First-principles data

[r²SCAN] hexagonal Zr₂Se (P6₃/mmc): modulus of elasticity in shear = 56 GPa, elastic modulus = 144 GPa